Simulation summary

formula, space group, system, theory, calculated energy band gap [eV]
YAgSe2, C2/m, under biaxial strain of +3% in the (100) plane, TPSSh, 2.51